Calculated properties

ordered HgSe₀.₅S₀.₅ [P3₁21]
functional: r2SCAN+rVV10
mass per unit volume: 8.51 g cm⁻³
energy relative to competing phases: 5 meV/atom
cohesive energy: 2.06 eV/atom